Computed values

According to r²SCAN+DMFT at 600 K, monoclinic CuO (double counting: following, kelvin: 600) has a magnetic-ion contribution to the states at the poorer edge of the DMFT gap (0 if there is no gap or a wide band sets it) of 47 %. According to r²SCAN + spin-orbit coupling, hole transport in Ba₃Sr₄O₇ [Immm, orthorhombic] has a peak τ-scaled power factor σS²/τ at 300 K of 23 ×10¹⁰ W/(m K² s), a peak τ-scaled power factor σS²/τ at 600 K of 53 ×10¹⁰ W/(m K² s) and a peak τ-scaled power factor σS²/τ at 900 K of 68 ×10¹⁰ W/(m K² s). According to r2SCAN, SrCa₃Ti₄O₁₂ [Pm, monoclinic] has a modulus of rigidity of 89.6 GPa, a Young's modulus E of 227 GPa, a lateral contraction ratio ν of 0.27, a D_calc of 4.32 g/cc, a bulk modulus of 161 GPa and a universal anisotropy of 0.22. At the r2SCAN level, Sc₃CoNi₂ [P4/mmm, tetragonal] shows an imaginary part of the interband dielectric function at 3 eV of 12 and an imaginary part of the interband dielectric function at 5 eV of 9.9. At the optB86b-vdW level, Nb₃MoTe₈ [Pm, monoclinic] shows a formation energy from the elements of -0.4 eV per atom. According to r2SCAN, epsilon-Ti₂N (at a temperature of 300 K) (remark: metallic, and in good metals electrons carry most of the heat; the lattice part leaves out scattering by electrons, so may be too high) has a κ_el at 300 K from the Wiedemann–Franz relation of 32 W/(m K), a κ_L of 52 W/(m K), a monoisotopic lattice thermal conductivity of 62 W/(m K), a lattice contribution to the thermal conductivity with 100 nm grains of 28 W/(m K), a phonon thermal diffusivity of 20 mm²/s, an isochoric heat capacity Cv of 2.60 MJ/(m³ K) and a heat-capacity-weighted relative anharmonic linewidth (% of phonon frequency) of 0.27. At the r²SCAN+rVV10 level, K3Po2S [P-62m] shows an imaginary part of the interband dielectric function at 0.5 eV of 0.69, an imaginary part of the interband dielectric function at 0.75 eV of 0.06, an imaginary part of the interband dielectric function at 1 eV of 0.04, an imaginary part of the interband dielectric function at 1.25 eV of 0.16, an imaginary part of the interband dielectric function at 1.5 eV of 0.25 and an imaginary part of the interband dielectric function at 2 eV of 0.11. At the r2SCAN level, Ti₅Zn₂Sn [I4/mmm, tetragonal] shows a Ti 3d contribution to N(E_F) in states per eV per Ti atom of 0.85, a Zn 3d contribution to N(E_F) in states per eV per Zn atom of 0.015, a Sn 5s contribution to N(E_F) in states per eV per Sn atom of 0.009 and a Sn 5p contribution to N(E_F) in states per eV per Sn atom of 0.18. At the r²SCAN+rVV10 level, NiSi₂Se₅F [P1, triclinic] shows a V/N of 24 Å³ per atom. At the r2SCAN level, GaGe₄V₂₀S₄₀ [I4̄, tetragonal] shows a m_h* (ab plane) of 31 m_0 and a hole mass parallel to the c-axis of 9.5 m_0. At the r2SCAN level, CeMgZn2 [Fm-3m] shows an imaginary part of the interband dielectric function at 3 eV of 14 and an imaginary part of the interband dielectric function at 5 eV of 5.7. At the HSE06 level, carbon at the lanthanum position (C_La) in A-type La₂O₃ (remark: a lower state of C_La(+2) may be missing; C_La can rearrange into a lower defect) shows a charge-state transition level (2+/+) referenced to the VBM of 0.66 eV and a charge-state transition level (2+/+) under the CBM of 4.64 eV. At the r²SCAN+rVV10 level, Pr₃Si₂S₈I [C2/c, monoclinic] shows a formation energy from the elements of -1.7 eV per atom. According to r2SCAN, ScPtZn2 [Pmmn] has a modulus of rigidity of 47 GPa and a Young's modulus E of 125 GPa. According to r2SCAN, Zr3Sb2O3 [Cmcm] has a D_calc of 5.381 g/cc, a mean nearest-neighbour (NN) spacing of 2.209 angstrom, an a of 5.805 angstrom, a lattice parameter b of 11.20 angstrom, a cell length c of 10.73 angstrom and a ⟨d_NN⟩ (Sb site, 4-fold coordination) of 2.937 angstrom. At the r2SCAN level, LaHfRh [I4/mmm, tetragonal] shows a D_calc of 9.65 g/cc, a formation energy ΔE_cp relative to the most competing phases of 94 meV/atom and an electronic DOS g(E_F) of 0.81 per eV per atom. At the r2SCAN level, BaDy₂PdO₅ [P4/mbm, tetragonal] shows a Raman shift Δν̃ of the most intense peak of 704 cm^-1 and an average electronic contribution to the dielectric constant of 5.10. According to r2SCAN, a neutral O vacancy in Zr3SnO8 [I-42m] (site 8i at 0.24 0.24 0.4, O-rich) (remark: Another defect let the crystal relax to a form that is 2 meV per atom lower, so the crystal is unstable at 0 K) has an unrelaxed defect formation energy of 5.11 eV and a Δμ_tot of 0.0 μ_B. According to r2SCAN, the strontium–titanium complex (Sr_Zr–Ti_Zr) in baddeleyite (ZrO₂) has a charge-state transition level (2-/3-) referenced to the VBM of 3.92 eV. According to PBEsol, K2HSCl [P21/m] (on the lattice of K2HSBr) (remark: without LO-TO splitting) has an ω_max(Γ) of 2572 cm^-1. According to PBEsol, the (100) face of CoNi₃Cu₂ [Pmn2₁, orthorhombic] (t_film = 7.4 Å) has a D(E) averaged from about 0.2 eV below to about 0.2 eV above E_F of 1.204 states/eV per atom, a DOS spin polarization near E_F of -69.22 % and a largest atomic spin magnetic moment of 1.935 μ_B. At the r2SCAN level, Ca₂P₂O₇ [C2/m, monoclinic] shows an incompressibility of 99 GPa. According to HSE06 + spin-orbit coupling, holes in La2Ti2O5S2 [I4/mmm] has a maximum PF/τ at 600 K with a Seebeck coefficient of at least 100 μV/K in magnitude of 16 ×10¹⁰ W/(m K² s). At the PBEsol level, NbRuAs [F4̄3m, cubic] shows an incompressibility of 203 GPa. At the r²SCAN+U level, Zn₂NiIrO₆ [P2₁/c, monoclinic] shows an O 2p PDOS per atom integrated over occupied states of 5.1 and an occupied O 2p band centre relative to the VBM of -3.61 eV. At the r²SCAN+rVV10 level, La3As2Te [Immm] shows an unscreened Drude ħω_p of 3.58 eV, an energy of the lowest plasmon mode of 1.14 eV, a width Δ(ħω) of the transparency band above the plasmon of 0.57 eV, a total solar absorptance of an opaque surface of 65 %, a T_vis of a 10 nm film of 49 % and an energy width ΔE of the hyperbolic window of 0.00 eV. At the r2SCAN level, amorphous Mg₇₀Cu₃₀ alloy (remark: a learned potential made the glass) shows a DC electrical resistivity at 300 K in the Kubo–Greenwood formalism of 62.8 μΩ·cm. At the PBEsol level, Zn2PbGeP4 [I-4] shows a calculated band gap E_g of 0.4 eV. According to r2SCAN, RhZn₂Al [I4̄m2, tetragonal] has a Rh 4d PDOS per atom integrated over occupied states of 8.7, an E_F-referenced center of mass of the occupied Rh 4d partial DOS of -2.75 eV, a Zn 3d PDOS per atom integrated over occupied states of 9.9, an E_F-referenced center of mass of the occupied Zn 3d partial DOS of -7.80 eV, an Al 3p PDOS per atom integrated over occupied states of 2.9 and an E_F-referenced center of mass of the occupied Al 3p partial DOS of -4.14 eV. At the r²SCAN+rVV10 level, Pb2Cu2Cl7 [C2/m] shows a V/N of 27 Å³ per atom. According to r2SCAN, Ca2Co2AlC [Immm] has a Co 3d PDOS per atom integrated over occupied states of 7.9, an E_F-referenced center of mass of the occupied Co 3d partial DOS of -1.91 eV, an Al 3p PDOS per atom integrated over occupied states of 2.7, an E_F-referenced center of mass of the occupied Al 3p partial DOS of -2.19 eV, a C 2p PDOS per atom integrated over occupied states of 3.7 and an E_F-referenced center of mass of the occupied C 2p partial DOS of -3.06 eV. According to r2SCAN, Ra₂LuBiO₆ [Fm3̄m, cubic] has an E_hull of 0.0 meV/atom, an energy of cohesion of 5.27 eV per atom, a D_calc of 9.68 g/cc and a formation energy E_f calculated with spin–orbit coupling (SOC) of -2.566 eV per atom.